DFT results

crystal; symmetry; theory; result
NiCo₂TiO₆; R3; DFT (PBEsol); compression modulus 246 GPa
Li₂Al₂S₃Se; C2; DSH; theoretical band-gap energy 5.27 eV
Sn₅Sb; P6/mmm; r2SCAN meta-GGA; worst-axis ρ_0λ 9.58 ×10⁻¹⁶ Ω m²
La₂RhPt₇Ge; Amm2; r2SCAN meta-GGA; "minimum Pt–Ge interatomic distance 2.35 Å; minimum Rh–Ge interatomic distance 2.49 Å; distance between nearest platinum atoms 2.66 Å; minimum La–Pt interatomic distance 3.07 Å"